Computed values

[HSE06] tetragonal BeCu₂Br₄ (space group I4̄2m): computed energy band gap = 3.62 eV
[HSE06] rhombohedral AlCuSr₂ (space group R3m), lattice fixed to that of Sr₂PtAl: computed energy band gap = 0.00 eV
[r2SCAN] orthorhombic gold(III) oxide (space group Fdd2): computed energy band gap = 1.30 eV
[HSE06] orthorhombic Bi₇Cs₃ (space group P2₁2₁2₁): computed energy band gap = 0.47 eV
[HISS] orthorhombic Pt₃Zn₃Ta₂ (space group Pmc2₁), 2/2 superlattice: computed energy band gap = 0.00 eV
[PBEsol] tetragonal VNbTi₄Si₄ (space group P4/m): computed energy band gap = 0.00 eV
[HSE06] monoclinic SnMg₄Se₆ (space group Cc): computed energy band gap = 2.68 eV
[r2SCAN+U] KGdNiO3 (space group Cmcm): computed energy band gap = 2.33 eV